Computed values

With LDA, we obtain for Sc2ZrO5 (P-1) a cell volume per atom of 11.3 Å³/atom.
Calculations on tetragonal N$_2$Pr (I4/mmm) with r2SCAN yield a cell volume per atom of 13.9 Å³/atom.
Calculations on monoclinic BeLi$_2$Se$_4$Sn (Pc) with r2SCAN+rVV10 yield a cell volume per atom of 22.8 Å³/atom.
With PET-OMAD-S (machine-learned potential), we obtain for trigonal AlAs$_3$In$_2$ (P$\bar{3}$m1) a formation energy of -0.11 eV atom⁻¹.
Calculations on rhombohedral AlHg$_2$Li$_2$ (R$\bar{3}$m) with r2SCAN yield a cell volume per atom of 18.0 Å³/atom.
With PBEsol, we obtain for rhombohedral In$_3$O$_6$Ti (R3) a largest local spin magnetic moment μ$_{spin}$ of 0.241 Bohr magnetons and a mixing energy relative to In$_2$O$_3$ and Ti$_2$O$_3$ in the R$\bar{3}$c structure of 44.76 meV/atom.
With r2SCAN, we obtain for triclinic NaPd$_4$S$_8$ (P$\bar{1}$) (ISPIN = 1) a mass per unit volume of 3.95 g/cm^3, an atomization energy per atom of 3.54 eV atom⁻¹ and a D(E$_F$) of 0.331 per eV per atom.
Calculations on HfTa4B4C (Immm) with PBE yield a mass per unit volume of 13.59 g/cm^3, an atomization energy per atom of 7.98 eV atom⁻¹ and a D(E$_F$) of 0.20 per eV per atom.
Calculations on orthorhombic AuCsNi$_2$Se$_4$ (Cmmm) with r2SCAN+rVV10 yield a mass per unit volume of 5.71 g/cm^3, a decomposition energy (negative if stable) of 61 meV/atom and an atomization energy per atom of 3.64 eV atom⁻¹.
Calculations on Na2TaNbO6 (P21) with HSE06 yield a computed smallest direct band-gap energy E$_g$,dir of 3.92 eV.
Calculations on a sheet of Ge2P2Te with PBE+D3 yield a DOS within ~0.2 eV of E$_F$ of 0.371 states/eV per atom.
Calculations on monoclinic Lu$_2$O$_5$V (C2/m) with r2SCAN yield a mass per unit volume of 8.21 g/cm^3 and an atomization energy per atom of 6.89 eV atom⁻¹.
Calculations on monoclinic Cu$_2$F$_{10}$MnNi$_2$ (P2$_1$/c) with a study of an altermagnet's splitting in HSE06 (with r2SCAN+U's k-mesh correction) (remark: from a coarse k-mesh) yield an average altermagnetic splitting ⟨ΔE⟩ from HSE06 of 0.087 eV.
With PBE, we obtain for tetragonal gadolinium oxide chloride (P4/nmm) a formation energy of -3.06 eV atom⁻¹. Measurements on it find a formation enthalpy of -983.7 kJ/mol (tetragonal, 298 K).
With PBE, we obtain for Sr2LaBiO6 (P21) a mass per unit volume of 6.33 g/cm^3, a decomposition energy (negative if stable) of 14 meV/atom and an atomization energy per atom of 5.23 eV atom⁻¹.
With HSE06, we obtain for trigonal F$_6$Ra$_2$Sr (P$\bar{3}$m1) an electronic part of the relative permittivity (ε$_{el}$) of 2.20, a frequency of the lowest-lying optical mode of 46 cm-1 and a frequency of the highest phonon mode of 355 cm-1.
Calculations on hexagonal CaCl$_6$Pb$_2$ (P$\bar{6}$2m) with the Bethe-Salpeter equation (on r2SCAN's bands) yield a BSE binding energy of the lowest singlet exciton of 0.268 eV, an energy separation from S$_1$ to the first bright excitonic state of 47 meV, a first bright exciton's total oscillator strength of 1.36 per nm³, an oscillator strength of the first bright exciton along its strongest polarization direction of 4.1 per nm³ and an E(S$_1$) − E(T$_1$) of 38.5 meV.
Calculations on tetragonal CuRu$_2$Ti (P4/mmm) with PET-OMat-S (machine-learned potential) yield a G$_{VRH}$ of 83.56 GPa, a Hill Young's modulus E$_H$ of 220.7 GPa, an elastic stiffness coefficient c$_{11}$ of 336.7 GPa, an elastic stiffness coefficient c$_{12}$ of 104.8 GPa, an elastic stiffness coefficient c$_{13}$ of 177.8 GPa and an elastic stiffness coefficient c$_{33}$ of 250.2 GPa.
Calculations on cubic Pb$_2$Te$_3$Tl$_2$ (I2$_1$3) with r2SCAN+rVV10 yield a mass per unit volume of 8.51 g/cm^3, a decomposition energy (negative if stable) of 56 meV/atom and an atomization energy per atom of 3.01 eV atom⁻¹.
With r2SCAN+U+rVV10, we obtain for rhombohedral CrF$_6$Hg$_3$O$_2$ (R$\bar{3}$m) a mass per unit volume of 8.00 g/cm^3 and a decomposition energy (negative if stable) of 11 meV/atom.
With PBE, we obtain for trigonal HS$_2$Ta (P3m1) a formation energy of -0.71 eV atom⁻¹.
With PBEsol, we obtain for tetragonal Hf$_3$N$_4$Zr (P4/mmm) (remark: without LO-TO splitting) an ω$_{max}$(Γ) of 547 cm-1.
With HSE06, we obtain for rhombohedral BiLuO$_3$ (R3c) a computed smallest direct band-gap energy E$_g$,dir of 4.42 eV.
Calculations on NaLi5ZnGa2 (Cm) with PBEsol yield a cell volume per atom of 18.9 Å³/atom.
With r2SCANh, we obtain for wurtzite gallium mononitride (P6$_3$mc) (-2% uniaxial deformation along [0001]) a computed band gap of 3.14 eV. When unstrained GaN (2H, P63mc) is measured, the band gap is 3.4 eV.
With r2SCAN+rVV10, we obtain for 2H-silver aluminium oxide a computed V(dE_g/dV) of -2.86 eV, a band gap pressure coefficient of 16.2 meV per GPa and a computed hydrostatic deformation potential of the lowest direct gap (dE_g^dir/dlnV) of -4.62 eV.
Calculations on LiBaYSe3 (Cmcm) with r2SCAN+rVV10 yield a cell volume per atom of 26.2 Å³/atom.
With r2SCAN, we obtain for tetragonal In$_8$MgSr (P4/m) a photon-energy span of the hyperbolic band of 0.00 eV, a chroma of 1, a L* of 92, a redness (a*) of 1, a b* (yellowness/blueness) of -1 and a minimum plasma energy over polarizations of 5.52 eV.
With r2SCAN+rVV10, we obtain for Tl3InCl4 (Im-3m) a mass per unit volume of 6.64 g/cm^3, a decomposition energy (negative if stable) of 25 meV/atom and an atomization energy per atom of 3.02 eV atom⁻¹.
Calculations on trigonal I$_6$Li$_2$Tc (P$\bar{3}$1m) with r2SCAN+rVV10 yield a cell volume per atom of 31.1 Å³/atom.
Calculations on hexagonal CaLi$_4$Sb$_2$ (P6$_3$/mmc) with HSE06 yield a computed band gap of 0.96 eV.
With PBEsol, we obtain for rhombohedral Nb$_3$Ta$_2$ (R$\bar{3}$m) a minimum optical phonon frequency ω$_{min}$ at the Γ point (imaginary modes negative) of 113.4 cm-1, an e-ph resistivity at 300 K (I ∥ ab) of 19.05 μΩ-cm, a phonon-limited electrical resistivity ρ$_c$ at 300 K of 19.96 μΩ-cm, a λ of 0.954 and an electron mean free path at 300 K of 3.124 nm.